First-principles data

When 2H-ZnSe is calculated with GGA-PBE, the unit cell volume is 94.01 Å³, the number of atoms in the cell is 4 and the volume per atom is 23.50 Å³. When KHF$_{2}$ [No. 166] is calculated with r²SCAN, the unit cell volume (hexagonal axes) is 204.2 Å³ and the number of formula units Z is 3. We ran SevenNet-l3i5 (machine-learned potential) on Ca$_{2}$MgAuN [No. 123] and found that its unit-cell volume (5 atoms) is 101.0 Å³. We ran r2SCAN+SOC on Ba$_{4}$Sr$_{3}$Ca$_{2}$ [No. 12] and found that its unit cell volume (Z = 2) is 1014 Å³.